Np$_3$ScK$_2$O$_{12}$ in C2/m by r2SCAN+U -> cell volume V (Z = 2) 644.8 Å³
FeKF$_3$ in Cmmm by r2SCAN+U -> conventional cell volume 139.6 Å³, number of formula units Z 2
fcc In by DFT-LDA -> cell volume 99.39 Å³, number of atoms in the cell 4, volume per atom 24.85 Å³
CoNi$_2$Mn in P3m1 by DFT (PBEsol) -> unit cell volume 41.05 Å³, number of atoms in the cell 4
InPd$_3$ in Pm$\bar{3}$m by MACE-MPA-0 (machine-learned potential) -> unit cell volume 67.20 Å³, number of formula units Z 1, volume per atom 16.80 Å³
Rb2(IO3)(NO3) in Cm by r2SCAN+rVV10 -> cell volume V 339.8 Å³, number of atoms in the cell 20
ZnCdSSe in P3m1 by DFT (PBE) -> unit cell volume 198.4 Å³, number of formula units Z 2
CoLa$_9$ in P$\bar{3}$m1 by r2SCAN meta-GGA -> unit cell volume (20 atoms) 730.6 Å³